DFT results

## rhombohedral Cu<sub>3</sub>ScS<sub>3</sub> (R-3)
r2SCAN meta-GGA results
unit-cell volume (hexagonal axes): 682.1 Å³
number of formula units Z: 6
volume per atom: 16.24 Å³

## Tl2Sn2Se3 (R-3m)
GGA-PBE results
unit-cell volume (hexagonal axes): 644.1 Å³
number of atoms in the cell: 21

## cubic Th<sub>3</sub>N<sub>4</sub> (I-43d)
r²SCAN+rVV10 results
unit-cell volume: 441.0 Å³
number of formula units Z: 4
volume per atom: 15.75 Å³

## TaNi3AlGa (Pmm2)
GGA-PBEsol results
unit-cell volume (Z = 1): 74.67 Å³
volume per atom: 12.45 Å³

## AlB5N5P (P3m1)
r²SCAN+D3(BJ) results
unit-cell volume (Z = 1): 122.1 Å³

## orthorhombic LaYRhNi (Amm2)
r²SCAN+rVV10 results
unit-cell volume (8 atoms): 172.0 Å³

## alpha-V2O5 (Pmmn)
HSE06 hybrid DFT results
remark: doubtful: it relaxed to a cell whose proportions differ from the given one's by over 8%
unit-cell volume: 193.3 Å³
number of atoms in the cell: 14

## tetragonal BaCu<sub>2</sub>S<sub>2</sub>
HSEsol results
unit-cell volume: 185.8 Å³
number of formula units Z: 2

## tetragonal Fe<sub>2</sub>Pt<sub>3</sub>Co<sub>3</sub> (P4mm)
PET-OMat-S (machine-learned potential) results
unit-cell volume (Z = 1): 104.2 Å³
volume per atom: 13.02 Å³

## cubic K<sub>3</sub>NaZrO<sub>4</sub> (P-43m)
HSE06 hybrid DFT results
unit-cell volume (9 atoms): 172.0 Å³

## tetragonal ordered CdS<sub>0.25</sub>Se<sub>0.25</sub>Te<sub>0.5</sub> (P-42m)
PET-MAD-S 1.6 (machine-learned potential) results
unit-cell volume (8 atoms): 248.1 Å³

## rhombohedral Ba<sub>3</sub>Sm<sub>4</sub>O<sub>9</sub> (R3)
r2SCAN meta-GGA results
unit-cell volume (hexagonal axes, Z = 3): 876.5 Å³